At the TPSSh level, potassium zirconium fluoride (K2ZrF6) (No. 189) shows a unit-cell volume of 127.7 Å³ and a number of formula units Z of 1.

At the CHGNet 0.3.0 (machine-learned potential) level, Cd5Se2Te3 (No. 119) shows a unit-cell volume of 673.4 Å³ and a number of formula units Z of 2.

According to r2SCAN meta-GGA, Y3Ni4Ga4 (Immm) has a unit-cell volume of 385.2 Å³ and a number of atoms in the cell of 22.

At the r2SCAN+rVV10 level, BaLaHOF2 (P4mm) shows a unit-cell volume (Z = 2) of 211.7 Å³ and a volume per atom of 17.64 Å³.

According to r2SCAN+rVV10, ScZn3C2 (No. 191) has a unit-cell volume of 72.21 Å³ and a number of formula units Z of 1.

According to MACE-MPA-0 (machine-learned potential), BaSn2O3 (C2/c) has a unit-cell volume (24 atoms) of 531.0 Å³.

According to r2SCAN meta-GGA, Hf2Ti6C5 (No. 166) has a unit-cell volume (hexagonal axes) of 506.0 Å³ and a number of atoms in the cell of 39.

At the r2SCAN meta-GGA level, Zr2Cu4As5 (I4/mmm) shows a unit-cell volume of 361.5 Å³ and a number of formula units Z of 2.

According to r2SCAN meta-GGA, SrAg4Au (No. 216) has a unit-cell volume of 494.9 Å³ and a number of formula units Z of 4.

According to r2SCAN meta-GGA, YSc2S3 (No. 164) has a unit-cell volume (6 atoms) of 112.9 Å³ and a volume per atom of 18.81 Å³.

At the r2SCAN meta-GGA level, YAuAl2 (Cmcm) shows a unit-cell volume of 309.0 Å³ and a number of formula units Z of 4.

At the optB88-vdW level, HfTaAl2 (No. 123) shows a unit-cell volume (Z = 1) of 71.41 Å³.